DFT results

Si3GeO8 (space group P3m1)
functional: rigid-ion Morse (force field)
conventional cell volume: 215.2 Å³
number of formula units Z: 1

hafnium indium nitride (Hf3InN4) (space group Pm-3m, no. 221)
functional: LDA
cell volume (Z = 1): 91.37 Å³
volume per atom: 11.42 Å³